Computed values

cubic Pd₂P in Fm3̄m / HSE06 / unit cell volume (12 atoms): 182.1 Å³
rhombohedral B₄P₂AsSb in R3m / PBE+D4 / volume of the unit cell (hexagonal axes): 323.9 Å³ / number of atoms in the cell: 24
orthorhombic SrWO₄ in Cmc2₁ / PET-MAD-S 1.6 (machine-learned potential) / volume of the unit cell (Z = 4): 322.1 Å³ / volume per atom: 13.42 Å³
hexagonal MoGe₂C₃ in P6₃mc / GGA-PBEsol / conventional cell volume (Z = 2): 146.1 Å³ / volume per atom: 12.17 Å³
monoclinic KCaMoReO₈ in P2/c / r²SCAN / conventional cell volume: 348.2 Å³ / number of atoms in the cell: 24 / volume per atom: 14.51 Å³
tetragonal RbAgSe in P4/nmm / PET-MAD-S 1.6 (machine-learned potential) / unit cell volume: 169.7 Å³ / number of atoms in the cell: 6
tetragonal Ta₃B₂ in P4/mbm / GGA-PBEsol / conventional cell volume (Z = 2): 123.7 Å³ / volume per atom: 12.37 Å³
rhombohedral ScAlN₂ in R3̄m / r2SCAN+rVV10 / unit cell volume (hexagonal axes): 117.7 Å³ / number of atoms in the cell: 12
tetragonal RuIrAu₂ in I4̄m2 / GGA-PBEsol / conventional cell volume: 121.6 Å³ / number of atoms in the cell: 8
rhombohedral In₃Ga₂N₄As in R3m / SevenNet-l3i5 (machine-learned potential) / unit-cell volume (hexagonal axes, Z = 3): 494.1 Å³
orthorhombic TaRuP in Pnma / PET-MAD-S 1.6 (machine-learned potential) / volume of the conventional unit cell: 167.4 Å³ / number of formula units Z: 4 / volume per atom: 13.95 Å³
tetragonal SnGe in I4̄m2 / GFN1-xTB (tight binding) / unit-cell volume (12 atoms): 342.5 Å³ / volume per atom: 28.55 Å³